## TaVO5 (P4/n, tetragonal)
r2SCAN+U+rVV10 results
cell volume V: 176.8 Å³
number of formula units Z: 2